First-principles data

At the MS-B86bl level, NaCl-type MgTe shows a calculated band gap of 0.78 eV. Measurements on MgTe (phase not stated) find a band gap of 3.5 eV (approximate value).